First-principles data

Within AM05, tetragonal EuIrGe$_3$ in I4mm is found to have a spin moment of Eu of 6.65 μB.